Calculated properties

Cu2Ni5O8 (P4/mnc)
functional: r2SCAN+U
maximal altermagnetic spin-splitting energy: 0.14 eV
average AM spin splitting: 0.018 eV
E(lowest non-altermagnetic order) − E(lowest altermagnetic order): 3.1 meV per magnetic atom

Mg2AuAg (P4/mmm)
functional: r2SCAN
ρλ along the c-axis: 9.399 10⁻¹⁶ Ω m²

Ba2RuO2Se2 (C2/m), at T = 300 K
functional: r2SCAN
median velocity of phonons carrying heat along the worst-conducting direction: 1.4 km/s
median lifetime of heat-carrying phonons along the direction of lowest thermal conductivity: 35 ps

Zr4ON (C2/c)
functional: r2SCAN
Zr 4d electron count per atom (filled states): 2.8
normalized first moment of the occupied Zr 4d projected density of states about E_F: -2.03 eV
O 2p electron count per atom (filled states): 4.9
normalized first moment of the occupied O 2p projected density of states about E_F: -7.17 eV
N 2p electron count per atom (filled states): 4.1
normalized first moment of the occupied N 2p projected density of states about E_F: -5.23 eV

Fe3Al4 (I4/mmm)
functional: r2SCAN
remark: metallic, and in good metals electrons carry most of the heat
K/μ: 1.51
v_l: 7.17 km/s
transverse elastic wave velocity v_t: 4.25 km/s
average sound speed v_avg: 4.71 km/s
Debye characteristic temperature: 601 K
κ_L,min: 1.6 W m⁻¹ K⁻¹

RbSeO2Cl (P21/m)
functional: r2SCAN
splitting of the top two valence bands: 0.00 eV

marcasite-type ruthenium ditelluride (Pnnm), (1 1 0) surface, outermost layer Te, subsurface Te and 2 Ru
functional: r2SCAN
displacement of surface tellurium atoms away from the middle of the slab: -0.12 Å

ordered YCu2In0.5Ga1.5 (P-4m2)
functional: r2SCAN
4d-projected local density of states at the Fermi level per eV per yttrium atom: 0.82
3d-projected local density of states at the Fermi level per eV per copper atom: 0.12
5s-projected local density of states at the Fermi level per eV per indium atom: 0.033
5p-projected local density of states at the Fermi level per eV per indium atom: 0.31
4s-projected local density of states at the Fermi level per eV per gallium atom: 0.032
4p-projected local density of states at the Fermi level per eV per gallium atom: 0.45

MgAs4 (P41212), As-site vacancy (V_As), crystallographic site 8b, atomic coordinates (0.02, 0.9, 0.13)
functional: HSE06
remark: further charges may be stable
(+/-) transition level above the valence band: 0.93 eV
(+/-) transition level below the conduction band: 0.54 eV

MgZr5Ni6 (Immm)
functional: r2SCAN
calculated energy band gap: 0.0 eV

TiW7 (R-3m)
functional: r2SCAN
3d-projected local density of states at the Fermi level per eV per titanium atom: 0.39
5d-projected local density of states at the Fermi level per eV per tungsten atom: 0.24

a-As19S73Te8
functional: r2SCAN+rVV10
remark: a learned potential made the glass; this method failed its lab check; its conductivities tend to be low
Allen-Feldman thermal conductivity at 300 K: 0.157 W m⁻¹ K⁻¹
300 K thermal diffusivity: 0.116 mm²/s